At the HSE06 level, the N_O-Nb_Sn associate in rutile SnO₂ (space group P4₂/mnm) shows a metastable (+5/+4) defect level above the top of the valence band of 0.43 eV, a metastable (+5/+4) defect level below the bottom of the conduction band of 2.41 eV, a metastable (+4/+3) defect level above the top of the valence band of 0.58 eV, a metastable (+4/+3) defect level below the bottom of the conduction band of 2.26 eV, a metastable (+3/+2) defect level above the top of the valence band of 0.79 eV and a metastable (+3/+2) defect level below the bottom of the conduction band of 2.05 eV.